First-principles data

Formula; Symmetry; Method; Remark; Total magnetic moment [μB per formula unit]
rhodochrosite (MnCO3); R-3c; r2SCAN; not the ground state; 5.0
Hf4Sn2N3; P-3m1; r2SCAN; -; 0.00
C2 K2 O6 Sr1; #166; r2SCAN+rVV10; -; 0.00
Gd4 O5; #164; r2SCAN; the magnetic order is undecided; 0.00
Cr1 H1 Na1 O9 S1 Sr2; #152; PBEsol; -; 0.00
Co2 Fe1 Ni2 Pt3; #99; PBEsol; another spin order may be lower; 8.47
Bi2 Se1 Si2; #10; r2SCAN+rVV10; -; 0.00
Pb1 S8 Sr1 Ti2 Tl4; #3; r2SCAN+rVV10; -; 0.00
Co1 Ni1 Pt2; #12; HSE06; another spin order may be lower; 3.61
Al2 C7 O1 Si6; #26; r2SCAN; -; 0.00
Al1 Si2 Th2; #71; r2SCAN; -; 0.00
W4CrFePtCu; P21/m; r2SCAN; -; 1.98